amorphous Sb5Se48Te47 / r2SCAN+rVV10 (remark: a learned potential made the glass) / vibrational entropy S_vib at 300 K: 5.80 k_B per atom / phonon zero-point energy: 19.5 meV atom⁻¹
amorphous Si84Mg16 oxynitride with 49% N / r2SCAN+rVV10 (remark: a learned potential made the glass) / vibrational entropy S_vib at 300 K: 1.46 k_B per atom / phonon zero-point energy: 104 meV atom⁻¹
Te0.61Ge0.22In0.17 glass / r2SCAN+rVV10 (remark: a learned potential made the glass) / vibrational entropy S_vib at 300 K: 5.74 k_B per atom / phonon zero-point energy: 19.3 meV atom⁻¹
Te0.45Ge0.28Se0.21Sn0.06 glass / r2SCAN+rVV10 (remark: a learned potential made the glass) / vibrational entropy S_vib at 300 K: 5.48 k_B per atom / phonon zero-point energy: 21.9 meV atom⁻¹
Bi0.53Pb0.28Al0.19O1.36 glass / r2SCAN+rVV10 (remark: a learned potential made the glass) / vibrational entropy S_vib at 300 K: 3.43 k_B per atom / phonon zero-point energy: 54.1 meV atom⁻¹
Ge0.49S0.37Se0.14 glass / r2SCAN+rVV10 (remark: a learned potential made the glass) / vibrational entropy S_vib at 300 K: 4.22 k_B per atom / phonon zero-point energy: 33.5 meV atom⁻¹
amorphous Hf57Si35Sr8 oxide / r2SCAN+rVV10 (remark: a learned potential made the glass) / vibrational entropy S_vib at 300 K: 2.24 k_B per atom / phonon zero-point energy: 79.5 meV atom⁻¹
silicon-hydrogen glass (95 at.% Si and 5 at.% H, 2.312 g/cc) / r2SCAN+rVV10 (remark: a learned potential made the glass) / vibrational entropy S_vib at 300 K: 2.41 k_B per atom / phonon zero-point energy: 65.9 meV atom⁻¹
zirconium hafnium oxide glass (Hf/(Zr+Hf) = 0.14) / r2SCAN+rVV10 (remark: a learned potential made the glass) / vibrational entropy S_vib at 300 K: 2.26 k_B per atom / phonon zero-point energy: 68.2 meV atom⁻¹
lanthanum hafnium oxide glass (Hf/(La+Hf) = 0.3) / r2SCAN+rVV10 (remark: a learned potential made the glass) / vibrational entropy S_vib at 300 K: 3.01 k_B per atom / phonon zero-point energy: 53.6 meV atom⁻¹
Ta0.58Ge0.31Al0.11O2.23 glass / r2SCAN+rVV10 (remark: a learned potential made the glass) / vibrational entropy S_vib at 300 K: 2.31 k_B per atom / phonon zero-point energy: 76.1 meV atom⁻¹
amorphous Zr64Si36 / r²SCAN (remark: a learned potential made the glass) / vibrational entropy S_vib at 300 K: 3.68 k_B per atom / phonon zero-point energy: 37.0 meV atom⁻¹
amorphous Ge48Se38Te14 / r2SCAN+rVV10 (remark: a learned potential made the glass) / vibrational entropy S_vib at 300 K: 5.02 k_B per atom / phonon zero-point energy: 24.8 meV atom⁻¹
Te0.89Se0.06Ge0.05 glass / r2SCAN+rVV10 (remark: a learned potential made the glass) / vibrational entropy S_vib at 300 K: 6.16 k_B per atom / phonon zero-point energy: 17.0 meV atom⁻¹
Hf0.76Sc0.14Ta0.1O1.98 glass / r2SCAN+rVV10 (remark: a learned potential made the glass) / vibrational entropy S_vib at 300 K: 2.41 k_B per atom / phonon zero-point energy: 68.1 meV atom⁻¹
Ge0.4Se0.38Te0.22 glass / r2SCAN+rVV10 (remark: a learned potential made the glass) / vibrational entropy S_vib at 300 K: 5.10 k_B per atom / phonon zero-point energy: 24.9 meV atom⁻¹
Hf0.77Al0.12Ti0.11O1.94 glass / r2SCAN+rVV10 (remark: a learned potential made the glass) / vibrational entropy S_vib at 300 K: 2.32 k_B per atom / phonon zero-point energy: 70.9 meV atom⁻¹
Fe0.8B0.15Zr0.05 glass / r²SCAN (remark: a learned potential made the glass) / vibrational entropy S_vib at 300 K: 3.15 k_B per atom / phonon zero-point energy: 45.6 meV atom⁻¹
InGaSnOx glass (In:Ga:Sn = 61:29:10) / r2SCAN+rVV10 (remark: a learned potential made the glass) / vibrational entropy S_vib at 300 K: 2.56 k_B per atom / phonon zero-point energy: 64.1 meV atom⁻¹
Si0.53Zn0.38B0.09O1.58 glass / r2SCAN+rVV10 (remark: a learned potential made the glass) / vibrational entropy S_vib at 300 K: 2.06 k_B per atom / phonon zero-point energy: 92.8 meV atom⁻¹
hafnium aluminum oxynitride glass (Al/(Hf+Al) = 0.33, N/(N+O) = 0.14) / r2SCAN+rVV10 (remark: a learned potential made the glass) / vibrational entropy S_vib at 300 K: 2.20 k_B per atom / phonon zero-point energy: 74.5 meV atom⁻¹
B0.57Li0.35Al0.08O1.15 glass / r2SCAN+rVV10 (remark: a learned potential made the glass) / vibrational entropy S_vib at 300 K: 1.62 k_B per atom / phonon zero-point energy: 113 meV atom⁻¹
amorphous W80N20 / r²SCAN (remark: a learned potential made the glass) / vibrational entropy S_vib at 300 K: 3.85 k_B per atom / phonon zero-point energy: 40.5 meV atom⁻¹
Se0.41Te0.25Ge0.24Si0.1 glass / r2SCAN+rVV10 (remark: a learned potential made the glass) / vibrational entropy S_vib at 300 K: 4.91 k_B per atom / phonon zero-point energy: 28.8 meV atom⁻¹